We ran r2SCAN+rVV10 on Be(0001) bonded to N-ended Ta2N(11−21) (remark: this method failed its lab check) and found that its ideal work of separation (W_sep) is 2.62 J m⁻², its work of adhesion Wad (at most 2γ_metal) is 2.62 J m⁻² and its Young–Dupré contact angle is 72 deg.